Computed values

Calculations on Ni7Sn [P-6m2] with r²SCAN yield a volume of the unit cell of 93.04 Å³ and a number of atoms in the cell of 8.

Calculations on Cs2CaZnBr6 [Fm-3m] with PBE yield a cell volume of 1378 Å³, a number of atoms in the cell of 40 and a volume per atom of 34.45 Å³.

With r²SCAN, we obtain for TiGe5 [C2/m] a volume of the conventional unit cell (Z = 24) of 2956 Å³ and a volume per atom of 20.53 Å³.

Calculations on KTa4BTe4 [Ima2] with r²SCAN yield a conventional cell volume of 1083 Å³, a number of atoms in the cell of 40 and a volume per atom of 27.07 Å³.

Calculations on YRhH6 [R-3m] with PBEsol yield a unit cell volume (hexagonal axes, 24 atoms) of 189.2 Å³.

With optB86b-vdW, we obtain for ScGaO3 [P63/mmc] a unit cell volume of 111.5 Å³ and a number of formula units Z of 2.

Calculations on hexagonal close-packed Ta with EAM (force field) (remark: doubtful: it relaxed to a cell whose proportions differ from the given one's by over 8%) yield a volume of the conventional unit cell (2 atoms) of 35.50 Å³ and a volume per atom of 17.75 Å³.

With HSE03, we obtain for NbNi [P4/nmm] a unit cell volume (4 atoms) of 57.16 Å³.

Calculations on CuBe2GaTe4 [I-4] with r²SCAN+rVV10 yield a volume of the conventional unit cell (Z = 2) of 392.2 Å³.

With PBEsol, we obtain for MnSn2 [I4/mcm] a unit-cell volume of 225.7 Å³, a number of atoms in the cell of 12 and a volume per atom of 18.81 Å³.

With PBEsol, we obtain for MgP4 [P21/c] a unit-cell volume of 193.2 Å³, a number of formula units Z of 2 and a volume per atom of 19.32 Å³.

Calculations on KBiHfS4 [Pmm2] with r²SCAN+rVV10 yield a conventional cell volume of 398.2 Å³ and a number of atoms in the cell of 14.

With vdW-DF-cx, we obtain for portlandite (CaH2O2) a unit cell volume (5 atoms) of 52.92 Å³.

Calculations on BaSr4N2Se2 [C2/m] with PBEsol0 yield a cell volume V (Z = 2) of 475.6 Å³ and a volume per atom of 26.42 Å³.

With EAM (force field), we obtain for AgAl3 [P4/nmm] a volume of the unit cell of 133.1 Å³ and a number of atoms in the cell of 8.

With PBE, we obtain for MgPt3N3F3 [Pm] a volume of the conventional unit cell of 139.5 Å³ and a number of formula units Z of 1.

With r²SCAN+rVV10, we obtain for GeSc2STe3 [R3m] a unit cell volume (hexagonal axes) of 549.2 Å³ and a number of atoms in the cell of 21.

With PET-MAD-S 1.6 (machine-learned potential), we obtain for Zn2SSe [P3m1] a unit cell volume of 169.2 Å³ and a number of formula units Z of 2.

Calculations on Rb2NaMnF6 [I4/mmm] with r²SCAN+U yield a volume of the unit cell (20 atoms) of 300.8 Å³ and a volume per atom of 15.04 Å³.

Calculations on TiTe2 [Pbcn] with HSE06 yield a unit cell volume of 324.0 Å³ and a number of formula units Z of 4.

With PBEsol, we obtain for Li2HgSiSe4 [Fmm2] a cell volume V (32 atoms) of 752.3 Å³.

With PBEsol, we obtain for Cs2NbSeCl5 [I4mm] a conventional cell volume (Z = 2) of 550.0 Å³ and a volume per atom of 30.56 Å³.

Calculations on Li2Pd3O4 [Immm] with r²SCAN yield a volume of the conventional unit cell of 199.6 Å³ and a number of formula units Z of 2.

With r²SCAN, we obtain for Ag2Zn2TeO6 [C2/m] a unit cell volume (Z = 2) of 306.2 Å³ and a volume per atom of 13.92 Å³.